First-principles data

- SrPtO3 in Pbca, (001) surface: r2SCAN surface ionization potential (semilocal DFT) 4.04 eV, surface electron affinity Eea calculated with a semilocal XC functional 1.74 eV
- LuYO2(O2) in P21/m, (11-1) surface: r2SCAN+rVV10 surface ionization potential (semilocal DFT) 5.86 eV, surface electron affinity Eea calculated with a semilocal XC functional 1.55 eV
- fergusonite HoTaO4 in C2/c, (110) surface, against: SiC: r2SCAN (remark: 4f levels left out) surface ionization potential (semilocal DFT) 5.70 eV, surface electron affinity Eea calculated with a semilocal XC functional 1.07 eV, electron barrier height from cubic SiC without a hybrid functional 3.41 eV, valence-band offset ΔEv seen by holes from cubic SiC (semilocal DFT) -0.49 eV, min(Φe, Φh) for injection from cubic SiC (no hybrid functional) -0.49 eV